amorphous In15Se77Te8 / r2SCAN+rVV10 (remark: a learned potential made the glass) / isochoric specific heat capacity from harmonic phonons at 500 K 0.279 J/g·K / isochoric specific heat capacity from harmonic phonons at 600 K 0.280 J/g·K